Simulation summary

CaCu2Zn3 (P6/mmm) was studied in r2SCAN, where its magnetization M equals 0.0 μB/atom.
Within r2SCAN, Mn2NaAs2 (P4/nmm) is found to have a magnetization M of 0.0 μB/atom.